r2SCAN + spin-orbit coupling gives conduction-band electrons in calcium metaborate-I a Seebeck coefficient at 300 K (doping 1e+18 per cm³) of -414 μV/K, a Seebeck coefficient at 300 K (doping 1e+19 per cm³) of -223 μV/K and a Seebeck coefficient at 300 K (doping 1e+20 per cm³) of -74 μV/K.